Computed values

[DFT (r2SCAN)] LaFeC2 (space group Cc): total magnetic moment per formula unit = 0.00 μB
[DFT (r2SCAN)] FeCo3H (space group I4mm): total magnetic moment per formula unit = 7.81 μB